Calculated properties

## monoclinic ordered MgSi₀.₅Ge₀.₅O₃ (Cm, no. 8)
PBEsol results
⟨dNN⟩ for Si: 1.634 angstrom
⟨dNN⟩ for Ge: 1.726 angstrom